Crystal; Space group; Functional; Result
orthorhombic Ru2GeAs; Pmc2_1; r2SCAN; cell volume V (Z = 2) 118.6 Å³
tetragonal Mg4Rb2KCsAs4; I4mm; PET-OMat-S (machine-learned potential); "cell volume V 716.8 Å³; number of formula units Z 2"